{"compound": "orthorhombic Cr₂Fe₃Al₃", "space_group": "Immm", "method": "r2SCAN", "cell volume (Z = 2) [Å³]": 196.5, "volume per atom [Å³]": 12.28}
{"compound": "cubic AgCoZnGa", "space_group": "F4̄3m", "method": "PBEsol", "cell volume (Z = 4) [Å³]": 215.1}
{"compound": "orthorhombic ZrNbNi₂Si₄", "space_group": "Pmmm", "method": "PET-OMat-S (machine-learned potential)", "cell volume (Z = 1) [Å³]": 114.9}
{"compound": "Zr3TaNb8", "space_group": "R3m", "method": "r2SCAN", "cell volume (hexagonal axes) [Å³]": 709.7, "number of atoms in the cell": 36}
{"compound": "tetragonal HfTaB₂", "space_group": "P4/mmm", "method": "PBEsol", "cell volume [Å³]": 50.69, "number of atoms in the cell": 4, "volume per atom [Å³]": 12.67}
{"compound": "hexagonal RbCuSe", "space_group": "P6₃/mmc", "method": "LDA", "cell volume (Z = 2) [Å³]": 145.4}
{"compound": "tetragonal PtFeCo₃Ni₃", "space_group": "P4mm", "method": "PBE", "cell volume (8 atoms) [Å³]": 93.74}
{"compound": "orthorhombic MnNiO₂", "space_group": "Cmmm", "method": "rigid-ion Morse (force field)", "remark": "doubtful", "cell volume (Z = 4) [Å³]": 160.7}
{"compound": "orthorhombic FeCoPtNi", "space_group": "Pmmm", "method": "LDA", "cell volume (Z = 1) [Å³]": 46.23, "volume per atom [Å³]": 11.56}
{"compound": "rhombohedral InGeSe", "space_group": "R3̄m", "method": "vdW-DF-cx", "cell volume (hexagonal axes) [Å³]": 490.5, "number of formula units Z": 6}
{"compound": "rhombohedral K₃Tm₃NpS₈", "space_group": "R3̄m", "method": "r2SCAN+rVV10", "cell volume (hexagonal axes) [Å³]": 1189, "number of atoms in the cell": 45}
{"compound": "trigonal BaMgIn₂Ga₂", "space_group": "P3̄m1", "method": "r2SCAN", "cell volume [Å³]": 156.9, "number of formula units Z": 1}
{"compound": "Cu5InO4", "space_group": "C2/c", "method": "r2SCAN", "cell volume [Å³]": 493.2, "number of formula units Z": 4}
{"compound": "tetragonal Li₂HgSiO₄", "space_group": "I4̄2m", "method": "HSE06", "cell volume (Z = 2) [Å³]": 178.4, "volume per atom [Å³]": 11.15}
{"compound": "trigonal In₃Al₃NP₅", "space_group": "P3m1", "method": "PET-OMat-S (machine-learned potential)", "cell volume [Å³]": 261.6, "number of formula units Z": 1}
{"compound": "NiCo4Ga3", "space_group": "P4/mmm", "method": "PET-OMat-S (machine-learned potential)", "cell volume (8 atoms) [Å³]": 93.84}
{"compound": "orthorhombic Ge₃SeS₂", "space_group": "Pnma", "method": "r2SCAN+rVV10", "cell volume [Å³]": 530.6, "number of formula units Z": 4}
{"compound": "cubic Cs₂CuInBr₆", "space_group": "Fm3̄m", "method": "r2SCAN", "cell volume [Å³]": 1260, "number of formula units Z": 4}
{"compound": "orthorhombic Fe₅Ni₃B₄", "space_group": "Amm2", "method": "MACE-MPA-0 (machine-learned potential)", "cell volume (Z = 2) [Å³]": 214.6}
{"compound": "Bh CoPt", "space_group": "P-6m2", "method": "PBEsol", "cell volume (Z = 1) [Å³]": 26.14, "volume per atom [Å³]": 13.07}
{"compound": "BiB2S4", "space_group": "P4/nnc", "method": "r2SCAN", "cell volume (Z = 4) [Å³]": 555.2}
{"compound": "orthorhombic Ir₄CuPt₃", "space_group": "Fmm2", "method": "BEEF-vdW", "cell volume [Å³]": 477.0, "number of formula units Z": 4}
{"compound": "pseudobrookite MgTi₂O₅", "method": "HSE06", "cell volume (32 atoms) [Å³]": 361.1}
{"compound": "tetragonal CdZnTe₂", "space_group": "P4̄m2", "method": "PBEsol", "cell volume [Å³]": 123.9, "number of atoms in the cell": 4}
{"compound": "hexagonal Mg₂In₂O₅", "space_group": "P6₃/mmc", "method": "PBE", "cell volume [Å³]": 241.0, "number of formula units Z": 2}
{"compound": "rhombohedral PbMg₂ZrO₆", "space_group": "R3", "method": "r2SCAN", "cell volume (hexagonal axes) [Å³]": 357.0, "number of atoms in the cell": 30}
{"compound": "orthorhombic Sc₄BiSe₃", "space_group": "Pmmm", "method": "MACE-MPA-0 (machine-learned potential)", "cell volume (Z = 1) [Å³]": 178.4, "volume per atom [Å³]": 22.30}
{"compound": "AuCd2", "space_group": "Immm", "method": "PET-OMat-S (machine-learned potential)", "cell volume (6 atoms) [Å³]": 123.4}
{"compound": "CsCl-type BaTe", "method": "r2SCAN+rVV10", "cell volume [Å³]": 74.66, "number of formula units Z": 1, "volume per atom [Å³]": 37.33}
{"compound": "La3PS2", "space_group": "C2/m", "method": "PBEsol", "cell volume [Å³]": 605.2, "number of formula units Z": 4, "volume per atom [Å³]": 25.22}
{"compound": "Rb2LiNF6", "space_group": "Fm-3m", "method": "PET-MAD-S 1.6+D3(BJ) (machine-learned potential)", "cell volume [Å³]": 513.4, "number of atoms in the cell": 40}
{"compound": "orthorhombic MgPdPt", "space_group": "Cmmm", "method": "r2SCAN", "cell volume (12 atoms) [Å³]": 185.3}